Crystal  Symmetry  System  Functional  Result
lanthanum sulfide LaS2  Pnma, no. 62  Cl_S center, 8d: 0.13, 0.57, 0.24  DFT-HSE06  (0/+) CTL above the VBM 1.29 eV; (0/+) CTL below the CBM 0.02 eV
Ti-Ni-Ga compound Ti12NiGa3  Pmmm, no. 47  -  DFT-r2SCAN  atomic volume 15.8 Å3/atom
zirconium vanadium selenide ZrV2Se4  Cm, no. 8  -  DFT-r2SCAN  rigidity modulus 42.0 GPa; modulus of elasticity in tension 104 GPa; Poisson's ratio 0.23; ρ_calc 5.71 g/cm³; bulk modulus of elasticity 64.7 GPa; universal anisotropy index A^U 0.27
magnesium iron oxide MgFe2O4  P2/m, no. 10  Sn_Fe center, 1 out of 8  DFT-r2SCAN  cell spin magnetic moment 4 μB; highest spin magnetic moment among all atomic sites 3.686 μB
nickel indium telluride NiInTe2  I-42d, no. 122  -  r2SCAN+rVV10  magnetization 0.064 T; DOS spin polarization at E_F -35 %
strontium magnesium antimonide SrMg2Sb2  P-3m1, no. 164  temp. 600 K  r2SCAN+rVV10  third-order force as a percentage of the second-order force for classical thermal displacements 28; percentage contribution of four-phonon processes to the scattering of heat-carrying phonons 19; tunnelling contribution as a percentage of thermal conductivity 3
Mg-Zr-Zn compound MgZrZn6  Amm2, no. 38  -  DFT-r2SCAN  Zr quadrupolar coupling constant C_Q (absolute value) 11.2 MHz; highest ν_NQR(Zr) 3.18 MHz
AgTaP2O8  C2/m, no. 12  Ta(4f7/2) photoemission peak  DFT-HSE06  binding energy relative to the valence band maximum 25.09 eV
Ta-Nb-Zn compound Ta2NbZn  P4/mmm, no. 123  -  DFT-r2SCAN  density of states at the Fermi level 0.79 per eV per atom
C6H16Cl4N2Pb  P21/c, no. 14  -  r2SCAN+rVV10  bulk modulus B 17 GPa
Zr-Ag compound Zr2Ag  I4/mmm, no. 139  -  r2SCAN+D4  formation energy per atom -0.09 eV/atom
NbKCsSe2S  C2/m, no. 12  -  r2SCAN+rVV10  distance between the nearest niobium and sulfur atoms 2.37 Å; distance between the nearest niobium and selenium atoms 2.40 Å; distance between the nearest potassium and selenium atoms 3.28 Å; distance between the nearest cesium and selenium atoms 3.60 Å